Simulation summary

Nd5CuBi3 (space group P63/mcm) / r2SCAN+rVV10 / minimum Nd–Cu interatomic distance 2.94 Å / minimum Nd–Bi interatomic distance 3.24 Å / distance between nearest neodymium atoms 3.26 Å
Ba3Pt3Zn (space group Cmcm) / r2SCAN / reflectance at 450 nm 40 % / reflectance at 550 nm 43 % / reflectance at 633 nm 41 % / reflectance at 650 nm 42 %
Ca2Hf7O16 (space group R-3) / r2SCAN / Frohlich constant for electrons 5.82 / Fröhlich electron-phonon coupling parameter for holes 5.30 / E_b (hole polaron) 436 meV / mean longitudinal optical phonon energy 76 meV
FeSeS (space group Pmn21), at 300 K / r2SCAN / 100 × F_cubic/F_harmonic at classical thermal displacements 10 / percentage contribution of four-phonon processes to the scattering of heat-carrying phonons 4 / coherences' conductivity κ_C as a percentage of total lattice thermal conductivity 0.00
Ba2CuAuO4 (space group P4/mmm), -1% biaxial strain in the (100) plane / r2SCAN / magnetic moment 0.1 μB/atom
IrPdGe2 (space group Pmc21) / r2SCAN / elastic constant C11 223 GPa / elastic constant C12 123 GPa / elastic constant C13 118 GPa / elastic constant C22 229 GPa / elastic constant C23 109 GPa / elastic constant C33 321 GPa
HfZrO2Se2 (space group Pmm2), P = 8 GPa / PBEsol / cell volume per atom 18 Å^3/atom
BaV3O8 (space group P21/m), temperature: 300, grain: 50 / PBEsol / 4ph share of the total scattering rate of heat-carrying phonons in a PBEsol phonon BTE calculation at 300 K 23.9 % / thermal-conductivity-weighted median phonon mean free path Λ_50 at 300 K (Boltzmann transport, PBEsol) 1.0 nm
V(BF4)2 (space group C2/c) / r2SCAN+U / bulk modulus divided by modulus of rigidity 1.52 / longitudinal wave velocity 3.35 km/s / transverse wave speed c_T 1.98 km/s / average acoustic velocity 2.19 km/s / Debye temperature T_D 271 K / κ_L,min 0.70 W/(m·K)
Ag3VS4 (space group Pmn21) / r2SCAN / Fröhlich electron-phonon coupling parameter for holes 0.545 / E_b (hole polaron) 15 meV / h⁺ polaron eff. mass 0.84 m_e / mean longitudinal optical phonon energy 27 meV
gadolinium oxyorthosilicate (Gd2SiO5) (space group C2/c) / r2SCAN / formation energy relative to the convex hull 0.0 meV/atom / energy of cohesion 6.94 eV atom⁻¹ / density 6.32 g/cm^3 [observed: Gd2SiO5 (P21/c): density = 6.7 g/cm³]
Ni2Se3O8 (space group C2/c) / r2SCAN+U / calculated direct band gap 3.59 eV
hexagonal GaN(11-20) on top of orthorhombic CaMnO3(010) / r2SCAN+rVV10 with HSE06 band edges / ΔE_v (film relative to the substrate) 0.59 eV / ΔE_c (film relative to the substrate) 1.87 eV
Pd6PtBi2 (space group C2/m) / r2SCAN / ε_2 at 3 eV excluding the intraband (Drude) term 13 / ε_2 at 5 eV excluding the intraband (Drude) term 7.1
cubic KCl(100) on top of orthorhombic CaSO4(010) / r2SCAN+rVV10 / work of interfacial separation 0.200 J/m^2 / minimum distance across the interface d_min 2.79 Å / interfacial dipole -0.345 eV
C14H24AuKN2O6S2 (space group P-1) / r2SCAN+rVV10 / ⟨V_Bader⟩(S) 26.6 Å3